Simulation summary

Crystal, Symmetry, Method, Remark, Result
TiInAg₂CuSe₄, P-42m, r2SCAN, -, cell volume V 240.4 Å³; number of formula units Z 1
rock-salt VN, Fm-3m, vdW-DF3-opt2, -, cell volume V (8 atoms) 68.64 Å³
FeHfBC, P4/nmm, PET-OMat-S (machine-learned potential), not the ground state, cell volume V (Z = 2) 84.77 Å³; volume per atom 10.60 Å³
Be₆Li₂GeN₆, P-31m, r2SCAN, -, cell volume V 105.6 Å³; number of atoms in the cell 15
SnO₂, P4₂/nmc, r2SCAN, -, cell volume V 67.73 Å³; number of atoms in the cell 6; volume per atom 11.29 Å³
In₄Au₃MgBa₂, P-4m2, r2SCAN, -, cell volume V 268.0 Å³; number of formula units Z 1
Pb2FeAsO6, Fm-3m, PET-OMat-S (machine-learned potential), not the ground state, cell volume V (Z = 4) 486.0 Å³
SrAu2SnSe4, I222, r2SCAN+rVV10, -, cell volume V (Z = 2) 442.7 Å³
Zn₂MgAsClI₂, Pm, PBEsol, -, cell volume V (7 atoms) 204.8 Å³
MgHgS2, R3m, PBEsol+D3(BJ), -, cell volume V (hexagonal axes) 285.2 Å³; number of formula units Z 3
Al₄TaSc, F-43m, vdW-DF-cx, -, cell volume V (Z = 4) 396.6 Å³
SnHgAg₂SeS₃, Cm, BEEF-vdW, -, cell volume V 434.0 Å³; number of formula units Z 2
HfZrO₄, P2₁/m, PBE, -, cell volume V 142.5 Å³; number of atoms in the cell 12; volume per atom 11.87 Å³
Heusler AlRu₂Nb, -, PBE, -, cell volume V 236.5 Å³; number of atoms in the cell 16
CaAuAl4Ge2, R-3m, PET-OMat-S (machine-learned potential), -, cell volume V (hexagonal axes) 495.8 Å³; number of atoms in the cell 24
In₂Au, Fm-3m, PBE, -, cell volume V 299.3 Å³; number of formula units Z 4; volume per atom 24.95 Å³
ZnMgO₂, P3m1, PBEsol, -, cell volume V 47.42 Å³; number of atoms in the cell 4; volume per atom 11.86 Å³
CdSnP2, P-4m2, SevenNet-0 (machine-learned potential), -, cell volume V 105.4 Å³; number of formula units Z 1
GaAl3N3P, Cm, TM, -, cell volume V 204.9 Å³; number of formula units Z 2
Sn₂PtSrSi, I4mm, PET-OMat-S (machine-learned potential), -, cell volume V 238.9 Å³; number of atoms in the cell 10
Ti₂LaNaO₆, I-42m, r2SCAN, -, cell volume V (20 atoms) 230.6 Å³; volume per atom 11.53 Å³
Ti6C2O, P42/mnm, HSE06, -, cell volume V (18 atoms) 226.0 Å³; volume per atom 12.56 Å³
CdIn2Sn2Se2S6, Imm2, r2SCAN+rVV10, -, cell volume V 621.4 Å³; number of formula units Z 2
Ti₂OF₅, Imm2, r2SCAN, -, cell volume V 231.4 Å³; number of atoms in the cell 16; volume per atom 14.46 Å³